Calculated properties

- CoGeN2 [P63/mmc]: r2SCAN unit-cell volume 80.93 Å³, number of atoms in the cell 8, volume per atom 10.12 Å³
- BeCu2GeSe4 [I-42m]: PBEsol volume of the conventional unit cell (16 atoms) 319.2 Å³, volume per atom 19.95 Å³
- PdPtCo2 [#47]: PET-OMat-S (machine-learned potential) volume of the unit cell (Z = 1) 53.49 Å³
- BeZnSe2 [#122]: r2SCAN volume of the unit cell 316.3 Å³, number of atoms in the cell 16, volume per atom 19.77 Å³
- Yb2Pd2In [P4/mbm]: r2SCAN cell volume V (10 atoms) 217.8 Å³, volume per atom 21.78 Å³
- LaPdCuSi2 [I-4m2]: r2SCAN cell volume V 177.3 Å³, number of atoms in the cell 10
- Sr3As4Te4 [#31]: r2SCAN+rVV10 volume of the unit cell (66 atoms) 2123 Å³
- YNi2 [Fd-3m]: r2SCAN volume of the conventional unit cell 361.2 Å³, number of atoms in the cell 24, volume per atom 15.05 Å³
- stannic oxide [#4]: r2SCAN+SOC volume of the conventional unit cell 266.1 Å³, number of atoms in the cell 12, volume per atom 22.17 Å³
- CdHgTe2 [Pnma]: PET-MAD-S 1.6 (machine-learned potential) unit cell volume (16 atoms) 662.5 Å³
- Ir2B [#194]: r2SCAN volume of the unit cell 71.04 Å³, number of formula units Z 2
- sodium tantalum oxide [#161]: MACE-MPA-0 (machine-learned potential) unit cell volume (hexagonal axes, 30 atoms) 367.6 Å³
- Al2Ir3La [#191]: r2SCAN volume of the conventional unit cell (Z = 1) 105.2 Å³
- cubic RhLiO2: PBE volume of the conventional unit cell 628.8 Å³, number of formula units Z 16
- Nb2Ge [#139]: LDA volume of the conventional unit cell 97.87 Å³, number of formula units Z 2
- Al2AsP [#160]: GFN1-xTB (tight binding) cell volume V (hexagonal axes) 257.2 Å³, number of formula units Z 3
- Ga3NiSr4 [#25]: r2SCAN unit cell volume (8 atoms) 239.3 Å³, volume per atom 29.91 Å³
- PbRhTiLi [#216]: r2SCAN cell volume V (Z = 4) 256.8 Å³
- Sn3Te2S2 [#2]: PET-OMat-S (machine-learned potential) unit-cell volume 213.0 Å³, number of atoms in the cell 7, volume per atom 30.43 Å³
- Ba3RuO6 [C2/m]: MACE-MPA-0 (machine-learned potential) unit cell volume (Z = 2) 347.6 Å³
- SrBaSi [#62]: MACE-MPA-0 (machine-learned potential) unit cell volume 425.8 Å³, number of formula units Z 4, volume per atom 35.48 Å³
- PdPtSi [#216]: r2SCAN unit cell volume 184.6 Å³, number of formula units Z 4
- TaMg4PN6 [#8]: optPBE-vdW unit-cell volume (Z = 2) 296.0 Å³
- copper indium telluride [#122]: CHGNet 0.3.0 (machine-learned potential) unit-cell volume (16 atoms) 498.8 Å³, volume per atom 31.18 Å³